Computed values

[r²SCAN shifted to the HSE06 gap] TlPm(SO4)2 (space group #12): refractive index at long wavelengths = 1.64, electronic permittivity = 2.67, refractive index at 589 nm = 1.65, birefringence at long wavelengths = 0.028, birefringence at 589 nm = 0.029, Abbe number = 51
[DFT (r2SCAN)] Zr2S3 (space group #11): colour CIELAB (L*) = 50, colour CIELAB (a*) = 20, colour CIELAB (b*) = -11, colour CIELAB (C*) = 22
[DFT (r2SCAN)] Sc4CoNi2 (space group #139): energy of formation = -0.35 eV/atom
[DFT (r2SCAN)] Y2Cu2O5 (space group #62), (1 0 0) surface, CuO2 termination above CuO2 and Y4O2: moment within spheres of topmost atoms (Cu) = 0.47 μB
[hybrid DFT (HSE06)] Ca3Ga2O6 (space group #7): volume = 14.8 Å³/atom
[DFT (r2SCAN)] Y2H2TeSe (space group #164): calculated least direct gap with spin-orbit coupling = 1.82 eV
[HSE06+D3] AgCu2AsS4 (space group Pmn21): calculated band gap = 1.67 eV
[r²SCAN+U] TlVW2O8 (space group #164): mean Bader charge (Tl) = 0.86 e, mean Bader charge (V) = 2.10 e, mean Bader charge (W) = 3.01 e, mean Bader charge (O) = -1.12 e
[hybrid DFT (HSE06)] NaLiBaSn (space group F-43m): calculated band gap = 0.00 eV
[DFT (r2SCAN)] Y5Ir4Cu (space group #123): density = 10.5 g/cm³
[RPA+ on HSE06's orbitals] zinc oxide (ZnO), Si hopping between interstitial positions, net charge +4 (remark: this method missed its lab check): migration barrier (within the (0 0 1) plane) = 2.63 eV
[DFT (r2SCAN)] Tm2OS2 (space group #14): hole mass (at 11° from c) = 0.53 m_e, hole mass (at 11° from the normal to the bc plane) = 2.3 m_e, hole mass (along b) = 2.7 m_e